First-principles data

HSE06 with spin–orbit coupling run on TiFe4Si3 in P4/mmm, holes finished: highest power factor over relaxation time (300 K) = 14 ×10¹⁰ W/(m K² s), highest power factor over relaxation time (600 K) = 35 ×10¹⁰ W/(m K² s)
PET-OMat-S (machine-learned potential) run on Ba5Se4Te in Immm finished: volume = 39 Å³/atom
r2SCAN run on Ga2GeSe in I-42d finished: isochoric specific heat at 298 K = 0.322 J/(g K)
r2SCAN with spin–orbit coupling run on H3S2 in P1 finished: r2SCAN gap with the coupling = 3.73 eV
HSE06 run on ordered Hf0.5Zr0.5O2 in Pc, La on the Zr site neighboring Y on the Zr site (LaZr–YZr), modeled as an ordered alloy finished: metastable transition level above valence band (0/-1) = 1.20 eV, metastable transition level below conduction band (0/-1) = 4.38 eV, metastable transition level above valence band (-1/-2) = 0.93 eV, metastable transition level below conduction band (-1/-2) = 4.65 eV
r2SCAN run on MnV4S8 in F-43m finished: mean Bader charge (Mn) = 1.25 e, mean Bader charge (V) = 1.56 e, mean Bader charge (S) = -0.93 e
r2SCAN run on sodium triniobate in Ibam finished: bulk over shear modulus = 3.56, longitudinal sound speed = 6.97 km/s, transverse sound speed = 3.15 km/s, mean sound speed = 3.55 km/s, Debye temperature = 473 K, minimum lattice thermal conductivity = 1.5 W/(m K)
r2SCAN run on MgPd6Cu5 in Immm finished: absorption of a small sphere in water (400 to 700 nm) = 19 μm²/μm³, absorption of a small sphere in water (700 to 1350 nm) = 5.1 μm²/μm³
r2SCAN run on Rb2Pb(SeO4)2 in R-3m finished: bulk over shear modulus = 2.13, longitudinal sound speed = 3.64 km/s, transverse sound speed = 1.96 km/s, mean sound speed = 2.19 km/s, Debye temperature = 257 K, minimum lattice thermal conductivity = 0.65 W/(m K)
HSE06 run on CoIrSb2 in P-3m1 finished: sizes of the largest moments within atomic spheres (Co) = 1.80 μB
r2SCAN shifted to the HSE06 gap run on Ag3VS4 in C2/c finished: refractive index at long wavelengths = 2.98, electronic permittivity = 8.86, refractive index at 589 nm = 3.63, birefringence at long wavelengths = 0.154, birefringence at 589 nm = 0.748, onset of direct absorption at 1 per μm = 1.67 eV
GFN1-xTB (tight binding) run on Cu2ZnBr4 in P-42m finished: shear modulus (Hill average) = 9.01 GPa, Young's modulus (Hill average) = 23.93 GPa, elastic constant C11 = 29.53 GPa, elastic constant C12 = 18.40 GPa, elastic constant C13 = 19.99 GPa, elastic constant C33 = 33.83 GPa